Simulation summary

compound  space group  method  result
germanium monoselenide (GeSe)  F-43m, #216  rev-vdW-DF2  cell volume 250.5 Å³; number of atoms in the cell 8
SrAu3Ge  I4mm, #107  r2SCAN  cell volume 222.7 Å³; number of atoms in the cell 10
Ti4RuAlN2  P-6m2, #187  r2SCAN  cell volume (8 atoms) 100.8 Å³
SrPd2In  R-3m  MACE-MPA-0 (machine-learned potential)  cell volume (hexagonal axes) 294.6 Å³; number of atoms in the cell 12
VIr2Te6  C2/m  r2SCAN  cell volume 450.9 Å³; number of atoms in the cell 18
KLiRbIrH6  F-43m, #216  PET-OMat-S+D3(BJ) (machine-learned potential)  cell volume 551.5 Å³; number of atoms in the cell 40
NaBa2Fe2N3  C2/c  r2SCAN  cell volume 580.5 Å³; number of atoms in the cell 32
ordered Sn0.25Si0.75O2  C2/m, #12  r2SCAN  cell volume (24 atoms) 210.3 Å³